Computed values

formula	space group	system	method	result	experiment
BiSbZr4	#107	121Sb Mössbauer spectroscopy	r²SCAN	Sb IS vs. InSb 2.44 mm/s; eQV_zz(Sb) 1.31 mm/s; principal EFG component Vzz at the Sb site -3.00 ×10²¹ V/m²; EFG asymmetry (Sb) 0.00	-
Nb3W5	#229	-	r²SCAN	density of states N(E) averaged over approximately EF ± 0.2 eV 0.454 states/eV per atom	-
LaSi	#63	(0 1 0) face, top layer La, then 2 Si	r²SCAN	electron work function 2.0 eV	-
C4H14N2O11S2U	#15	-	r2SCAN+rVV10	energy separation between the two highest valence bands 0.00 eV	-
ScOF	P21/c	at 300 K	r²SCAN	percentage ratio of third-order to harmonic forces under classical thermal sampling 16; percentage contribution of four-phonon processes to the scattering of heat-carrying phonons 6; wave-like tunneling share of κL in percent 9	-
Cs2NaCl3	Cmcm	-	r2SCAN+rVV10 shifted to the HSE06 gap	direct absorption edge (α = 1 μm⁻¹) 6.41 eV; calculated absorption onset energy minus bandgap 0.18 eV; direct absorption edge (α = 10 μm⁻¹) 7.17 eV; direct optical absorption coefficient α at λ = 589 nm 0.00 per μm; ideal solar cell efficiency for a 0.5 μm thick absorber with direct absorption only 0.0 %	-
La2RhIr3As4	P-4m2	-	r²SCAN	principal EFG component Vzz at the La site 0.95 ×10²¹ V/m²; EFG asymmetry (La) 0.70; magnitude of e²qQ/h at the La site 4.74 MHz; maximum lanthanum nuclear quadrupole resonance (NQR) frequency 0.963 MHz; principal EFG component Vzz at the Rh site -3.23 ×10²¹ V/m²; EFG asymmetry (Rh) 0.00	-
AlF5Sn	#4	-	HSE06, on the structure from r2SCAN	optical dielectric constant ε∞ calculated with HSE06 2.51	-
CoSi3Th	#107	-	r²SCAN	principal EFG component Vzz at the Th site 6.72 ×10²¹ V/m²; EFG asymmetry (Th) 0.00; magnitude of e²qQ/h at the Th site 505 MHz; maximum thorium nuclear quadrupole resonance (NQR) frequency 152 MHz; principal EFG component Vzz at the Co site -1.08 ×10²¹ V/m²; EFG asymmetry (Co) 0.00	-
β-GaS	-	Ni(S) defect, substituted fraction x = 1/16	rVV10	calculated max. energy gap near EF 0.794 eV; calculated HOMO-LUMO energy gap ΔEHL 0.794 eV	undoped GaS (P63/mmc): band gap = 2.5 eV
SnWO4(010)/LaGaO3(110) heterojunction	-	-	r2SCAN+rVV10 with HSE06 band edges	VBM of the film relative to the substrate 1.78 eV; CBM of the film relative to the substrate -1.95 eV	-
CrI8Li5	#65	-	r2SCAN+U+rVV10	formation energy relative to the convex hull 5 meV atom⁻¹; density ρ 4.48 g/cm³; formation energy E_f calculated with spin–orbit coupling (SOC) -1.118 eV per atom	-